Simulation summary

post-aragonite barium carbonate, Cu interstitial (Cuᵢ), growth conditions giving the lowest defect formation energy
functional: r2SCAN with HSE06 band edges
remark: further charges may be stable
formation energy with Fermi level at valence band top (charge +1): 0.42 eV
formation energy with Fermi level at valence band top (charge 0): 5.14 eV
formation energy with Fermi level at valence band top (charge -1): 9.23 eV